Computed values

Q: What does Tersoff (force field) give for Ge₅Si in P3m1?
A: The volume of the conventional unit cell (Z = 1) is 133.0 Å³.

Task: estimate the DFT (r2SCAN) result for Ti4ZnAlC2 in Amm2.
Answer: volume of the conventional unit cell (Z = 2) 220.3 Å³

Q: What does DFT (r2SCAN) give for La₂Au₃Al₄Ge in P4̄m2?
A: The volume of the conventional unit cell is 206.8 Å³ and the number of formula units Z is 1.

Q: What does r2SCAN+rVV10 give for Ac₂SiI₂ in R3̄m?
A: The volume of the conventional unit cell (hexagonal axes) is 617.0 Å³, the number of formula units Z is 3 and the volume per atom is 41.13 Å³.

Q: What does r2SCAN+rVV10 give for RbCuPuTe₂Se in P2₁/m?
A: The volume of the conventional unit cell is 386.6 Å³ and the number of atoms in the cell is 12.

Q: What does MACE-MPA-0 (machine-learned potential) give for Nb5CrMn6 in Immm?
A: The volume of the conventional unit cell is 337.5 Å³ and the number of atoms in the cell is 24.

Task: estimate the AM05 result for GaAl2B3Sb6 in P3m1.
Answer: volume of the conventional unit cell (12 atoms) 278.5 Å³ and volume per atom 23.21 Å³

Task: estimate the PBE+U result for CaSb₂Co₂O₇ in C2.
Answer: volume of the conventional unit cell (Z = 2) 392.4 Å³

Q: What does DFT-PBEsol give for tetragonal NaNbO₃ in P4/mbm?
A: The volume of the conventional unit cell is 118.6 Å³ and the number of atoms in the cell is 10.

Task: estimate the DFT (r2SCAN) result for Hf₂Co₃Ir in R3̄m.
Answer: volume of the conventional unit cell (hexagonal axes) 262.8 Å³ and number of formula units Z 3

Task: estimate the DFT (r2SCAN) result for BaPb₃Se₄ in Cmmm.
Answer: volume of the conventional unit cell 500.2 Å³, number of atoms in the cell 16 and volume per atom 31.26 Å³

Task: estimate the DFT (r2SCAN) result for LaGa₂ in P6/mmm.
Answer: volume of the conventional unit cell (3 atoms) 71.68 Å³

Q: What does DFT-PBEsol give for PbPtS2 in P4bm?
A: The volume of the conventional unit cell (Z = 2) is 169.8 Å³.

Q: What does DFT-PBEsol give for PtAg3 in Pm-3m?
A: The volume of the conventional unit cell (4 atoms) is 64.45 Å³.

Q: What does hybrid DFT (HSE06) give for Sc₂GeTe in P6₃/mmc?
A: The volume of the conventional unit cell (Z = 2) is 186.4 Å³.

Task: estimate the DFT (r2SCAN) result for CaRu₂P₂ in I4/mmm.
Answer: volume of the conventional unit cell 161.8 Å³ and number of atoms in the cell 10

Q: What does DFT (r2SCAN) give for Pt₂SeSO₈ in Amm2?
A: The volume of the conventional unit cell is 284.9 Å³, the number of formula units Z is 2 and the volume per atom is 11.87 Å³.

Q: What does PW91 give for tausonite (SrTiO₃)?
A: The volume of the conventional unit cell is 61.07 Å³ and the number of formula units Z is 1.

Q: What does DFT (r2SCAN) give for Ti₃Pd₁₂Zn in P4/mmm?
A: The volume of the conventional unit cell (16 atoms) is 235.5 Å³.

Task: estimate the hybrid DFT (HSE06) result for Sn₄PbGeSi₂ in I4̄.
Answer: volume of the conventional unit cell 478.4 Å³ and number of formula units Z 2

Task: estimate the HSEsol result for Nb₂Au₄Cd₃ in P3̄m1.
Answer: volume of the conventional unit cell (Z = 1) 161.3 Å³

Q: What does DFT (r2SCAN) give for TaNbZn4Tl2 in P4/mmm?
A: The volume of the conventional unit cell is 273.3 Å³ and the number of formula units Z is 2.

Q: What does r2SCAN+rVV10 give for ThNTe₂ in Cmcm?
A: The volume of the conventional unit cell is 418.6 Å³ and the number of formula units Z is 4.

Q: What does r2SCAN+D4 give for AlB3AsSb3 in Pmm2?
A: The volume of the conventional unit cell (Z = 1) is 154.0 Å³.